Calculated properties

Calculations on a (100) slab of LiSc$_3$Te$_4$ (space group #139) with RPBE yield an adsorption energy of whole NH3 in RPBE of -0.68 eV.